We ran HSE06 + SOC on holes in the valence band of orthorhombic cupric sulfide and found that its Seebeck coefficient (1e+18 cm⁻³ doping, 900 K) is 16 μV K⁻¹, its Seebeck coefficient (1e+19 cm⁻³ doping, 900 K) is 16 μV K⁻¹, its Seebeck coefficient (1e+20 cm⁻³ doping, 900 K) is 16 μV K⁻¹ and its Seebeck coefficient (1e+21 cm⁻³ doping, 900 K) is 13 μV K⁻¹. We ran r²SCAN + SOC on electrons in 4H-ZnSe (space group P63mc) and found that its Seebeck coefficient (1e+18 cm⁻³ doping, 900 K) is -379 μV K⁻¹, its Seebeck coefficient (1e+19 cm⁻³ doping, 900 K) is -193 μV K⁻¹ and its Seebeck coefficient (1e+20 cm⁻³ doping, 900 K) is -67 μV K⁻¹.